Simulation summary

We ran DFT-r2SCAN on HgRb₂O₂ [I4/mmm, no. 139] and found that its unit cell volume (Z = 2) is 243.6 Å³.
When AgCsC₂ [P4₂/mmc, no. 131] is calculated with DFT-PBEsol, the volume of the conventional unit cell is 235.5 Å³, the number of atoms in the cell is 8 and the volume per atom is 29.44 Å³.
We ran PET-OMat-S+D3(BJ) (machine-learned potential) on ZnMgGeS₄ [I4̄, no. 82] and found that its cell volume is 295.4 Å³ and its number of formula units Z is 2.
When InLu₃S₄ [Pm3̄m, no. 221] is calculated with SevenNet-0 (machine-learned potential), the unit cell volume (Z = 1) is 163.8 Å³.
When Sr₁₁P₆O₂ [Ibam, no. 72] is calculated with DFT-r2SCAN, the unit cell volume (Z = 4) is 2125 Å³.
When Ga₃B₃N₅P [P3m1, no. 156] is calculated with rev-vdW-DF2, the cell volume is 163.8 Å³ and the number of formula units Z is 1.
We ran DFT-r2SCAN on LuHfTaO6 [P42nm] and found that its volume of the unit cell (18 atoms) is 228.0 Å³.
We ran r2SCAN+U on VHfF₆ [Fm3̄m, no. 225] and found that its cell volume V is 539.8 Å³ and its number of formula units Z is 4.
When LiHfPtIn [F-43m] is calculated with LAK, the unit cell volume (Z = 4) is 279.7 Å³ and the volume per atom is 17.48 Å³.
We ran DFT-PBEsol on CoReB₄ [Pmma, no. 51] and found that its unit cell volume is 99.84 Å³ and its number of atoms in the cell is 12.
We ran DFT-HSE06 on SrCaSn4O10 [P1] and found that its volume of the unit cell (16 atoms) is 215.7 Å³.
When Hf₄CaSe₈ [R3̄m, no. 166] is calculated with r2SCAN+rVV10, the unit cell volume (hexagonal axes, 39 atoms) is 989.0 Å³.
When ZnCrN2 [P63mc] is calculated with SOGGA, the unit cell volume (Z = 2) is 71.98 Å³ and the volume per atom is 8.997 Å³.
We ran DFT-r2SCAN on SrCuSb [P63/mmc] and found that its unit cell volume (6 atoms) is 156.6 Å³.
We ran optB86b-vdW on LaB₄ [P4/mbm, no. 127] and found that its cell volume V is 222.6 Å³ and its number of formula units Z is 4.
When YCuAg [C2/m] is calculated with DFT-PBEsol, the volume of the unit cell (Z = 4) is 228.3 Å³ and the volume per atom is 19.03 Å³.